Simulation summary

compound, symmetry, theory, shear modulus G [GPa], Young's modulus [GPa]
tetragonal Ni1 P4 Si3, "I-42m, tetragonal", r2SCAN meta-GGA, 70, 176